## amorphous Al48Si40Sc6Ti6 oxynitride with 30% N
HSE06 results
remark: a learned potential made the glass
computed gap with tail states: 3.834 eV

## amorphous Si59Al27Y14 oxynitride with 18% N
HSE06 results
remark: a learned potential made the glass
computed gap with tail states: 4.698 eV